DFT results

DFT (r2SCAN) gives Pd4CuSb (Cmmm) an antimony 5p occupation number per atom of 3.2 and a centre of gravity of the occupied Sb 5p states with respect to the Fermi energy of -5.01 eV.
r²SCAN+rVV10 predicts that C9H6Cu3O9 (P21/m) has an oxygen 2p occupation number per atom of 4.9 and a DOS-weighted average of E − E_VBM over occupied O 2p states of -4.25 eV.